At the PBEsol level, Zn6Cu2Mg [C2/m] shows a mean separation ⟨d⟩ between copper and its 12 closest neighbors of 2.697 Å.
At the r2SCAN level, a neutral Co monovacancy (V_Co) (site 11 of 11) in Ni2Pd3Co11 [Pm] (32 atoms/cell) shows a density of states within about 0.4 eV of the Fermi energy of 0.816 states/eV per atom, a spin polarization P close to the Fermi level of -68.16 %, a total spin magnetic moment of the cell of 44.67 μ_B and a largest on-site spin moment of 2.079 μ_B.